DFT results

crystal & space group & case & method & remark & result \\
\hline
scandium hafnium silicide (ScHf₂Si₂) & P4/mbm, tetragonal & - & r2SCAN & - & average Bader volume of Sc 11.7 Å³; average Bader volume of Hf 17.2 Å³; average Bader volume of Si 22.5 Å³ \\
Rh (111)/Sc₂O₃ (110) stack & - & - & r2SCAN+rVV10 with HSE06 band edges & - & n-type Schottky barrier height 2.51 eV \\
RbAu(SeO4)2 & C2/m & holes & r2SCAN + spin-orbit coupling & The holes are so heavy that they may hop rather than move in bands, which the calculation assumes & maximum PF/τ at 300 K 13 ×10¹⁰ W/(m K² s); maximum PF/τ at 600 K 16 ×10¹⁰ W/(m K² s); maximum PF/τ at 900 K 15 ×10¹⁰ W/(m K² s) \\
Ta-Nb-W compound Ta₂NbW₃ & P4/mmm, tetragonal & - & r2SCAN & - & DOS within ~0.4 eV of EF 0.730 states/eV per atom; maximum zone-centre phonon frequency ω_max of the modelled cell 245.8 cm⁻¹ \\